Calculated properties

1. YSc2Zn (Immm): r2SCAN reflectance (450 nm) 50 %, reflectance (550 nm) 51 %, reflectance (633 nm) 48 %, reflectance (650 nm) 49 %
2. TiMoSi (Pnma, No. 62): r2SCAN reflectance (450 nm) 50 %, reflectance (550 nm) 55 %, reflectance (633 nm) 56 %, reflectance (650 nm) 55 %
3. Yb3SbBr3 (Pm-3m, No. 221): r2SCAN+rVV10 reflectance (450 nm) 19 %, reflectance (550 nm) 21 %, reflectance (633 nm) 19 %, reflectance (650 nm) 18 %
4. ScHf3As4 (I4/mmm): r2SCAN reflectance (450 nm) 36 %, reflectance (550 nm) 36 %, reflectance (633 nm) 34 %, reflectance (650 nm) 34 %
5. Ca3PtGa3 (C2/m, No. 12): r2SCAN reflectance (450 nm) 44 %, reflectance (550 nm) 54 %, reflectance (633 nm) 61 %, reflectance (650 nm) 61 %
6. LaRhCuZn (R3m, No. 160): r2SCAN reflectance (450 nm) 55 %, reflectance (550 nm) 56 %, reflectance (633 nm) 58 %, reflectance (650 nm) 57 %
7. Sr2Cu4Zn3Ga (P-4m2): r2SCAN reflectance (450 nm) 71 %, reflectance (550 nm) 75 %, reflectance (633 nm) 76 %, reflectance (650 nm) 76 %
8. Zr3Rh2PdZnAl2 (Amm2, No. 38): r2SCAN reflectance (450 nm) 52 %, reflectance (550 nm) 58 %, reflectance (633 nm) 57 %, reflectance (650 nm) 58 %
9. ordered ZnGa2.25Al2.75 (Cmmm, No. 65): r2SCAN reflectance (450 nm) 90 %, reflectance (550 nm) 89 %, reflectance (633 nm) 85 %, reflectance (650 nm) 85 %
10. YInGaSn (Pmmm): r2SCAN reflectance (450 nm) 68 %, reflectance (550 nm) 70 %, reflectance (633 nm) 69 %, reflectance (650 nm) 69 %
11. Mo3PtN (Pm-3m, No. 221): r2SCAN reflectance (450 nm) 68 %, reflectance (550 nm) 57 %, reflectance (633 nm) 54 %, reflectance (650 nm) 56 %
12. Mg2Rh5AlSi2 (P4/mbm, No. 127): r2SCAN reflectance (450 nm) 43 %, reflectance (550 nm) 50 %, reflectance (633 nm) 53 %, reflectance (650 nm) 54 %
13. Hf4MoPd3 (P4/mmm, No. 123): r2SCAN reflectance (450 nm) 36 %, reflectance (550 nm) 53 %, reflectance (633 nm) 58 %, reflectance (650 nm) 58 %
14. LaCuGeF (P4/nmm, No. 129): r2SCAN reflectance (450 nm) 41 %, reflectance (550 nm) 48 %, reflectance (633 nm) 38 %, reflectance (650 nm) 38 %
15. Ba3Zn2In2Ge4 (P-3m1, No. 164): r2SCAN reflectance (450 nm) 46 %, reflectance (550 nm) 45 %, reflectance (633 nm) 45 %, reflectance (650 nm) 47 %
16. tetragonal Mn2NiGa (I-4m2): r2SCAN reflectance (450 nm) 53 %, reflectance (550 nm) 50 %, reflectance (633 nm) 53 %, reflectance (650 nm) 53 %